Within MACE-MPA-0 (machine-learned potential), CoLiN (Pmn21, orthorhombic) is found to have a cell volume V of 58.88 Å³ and a number of formula units Z of 2. Ga3CuAs2Se2 (P-4m2, tetragonal) was studied in r2SCAN+rVV10, where its volume of the conventional unit cell equals 176.2 Å³, its number of atoms in the cell equals 8 and its volume per atom equals 22.03 Å³. In3Te4 (R-3m, rhombohedral) was studied in r2SCAN+rVV10, where its unit-cell volume (hexagonal axes, Z = 3) equals 650.6 Å³ and its volume per atom equals 30.98 Å³. KLaTe2 (R-3m) was studied in SevenNet-0 (machine-learned potential), where its cell volume V (hexagonal axes) equals 477.1 Å³, its number of formula units Z equals 3 and its volume per atom equals 39.75 Å³. Within r2SCAN, CuNbO3 (C2/m) is found to have a cell volume V (Z = 8) of 550.4 Å³. Within r2SCAN, Mg2SnGeN4 (I-4) is found to have a unit cell volume (16 atoms) of 205.0 Å³. Sc4As3Se (Pm-3m, cubic) was studied in SevenNet-l3i5 (machine-learned potential), where its conventional cell volume equals 166.0 Å³ and its number of formula units Z equals 1. Within HSE06, InSiAsO6 (P42nm) is found to have a unit cell volume (Z = 2) of 173.9 Å³. Within r2SCAN, W2SnSr4O12 (R-3, rhombohedral) is found to have a conventional cell volume (hexagonal axes) of 743.3 Å³, a number of atoms in the cell of 57 and a volume per atom of 13.04 Å³. TiTa2V3N6 (P3m1) was studied in LDA, where its volume of the unit cell equals 110.6 Å³ and its number of atoms in the cell equals 12. Cu6Pd (P4/mmm, tetragonal) was studied in PBEsol, where its cell volume (Z = 1) equals 89.01 Å³. microcline (AlKSi3O8) was studied in r2SCAN, where its volume of the unit cell equals 363.2 Å³ and its number of atoms in the cell equals 26. Within PBE, MnVO4 (Cmmm) is found to have a cell volume of 117.1 Å³ and a number of formula units Z of 2. Within PBEsol, ZrGeO4 (I-4m2, tetragonal) is found to have a volume of the conventional unit cell (Z = 2) of 149.2 Å³. Within r2SCAN, Ba2CuTaTe5 (Pm) is found to have a unit cell volume of 2757 Å³ and a number of atoms in the cell of 72. Within r2SCAN+rVV10, Mg2SbI (R-3m) is found to have a unit-cell volume (hexagonal axes, Z = 3) of 341.4 Å³.